When the KAuS5(100) surface [Ibam] (terminated by 4 S over S, from the bulk band edges) is calculated with HSE, the surface ionization energy is 6.29 eV.
When Cl on O's site next to Mg on Zr's site in monoclinic ZrO2 [P21/c] is calculated with PBE0 (remark: the host may rearrange around Cl_O–Mg_Zr(+1)), the transition level above valence band (+3/+1) is 1.04 eV and the transition level above valence band (+1/-1) is 1.58 eV.
We ran r²SCAN on FeNiSi4 [R-3m] and found that its bulk modulus is 187 GPa.
When Cs4OI2 [I4/mmm] is calculated with AM05, the volume is 47.8 Å³/atom.
When Gd3BiO3 [C2/m] (at a temperature of 600 K) is calculated with r²SCAN, the frequency below which heat is carried (50%) is 42 cm-1 and the frequency below which heat is carried (90%) is 140 cm-1.
When PH2F3 [Cmcm] is calculated with HSE06+D3 (remark: doubtful: two programs disagree under rVV10), the volume is 11.7 Å³/atom.
We ran r2SCAN+rVV10 on K3AgNp2Se6 [C2/m] and found that its band centre from the valence band top (filled shells, Np 5f) is -0.99 eV, its electrons per atom (filled shells, Se 4p) is 4.7 and its band centre from the valence band top (filled shells, Se 4p) is -1.96 eV.
When the Zr4N(110) surface [Cmce] (terminated by a half-occupied layer of N over 2 Zr) is calculated with r²SCAN, the outer atoms move out from slab middle (N) is -1.30 Å.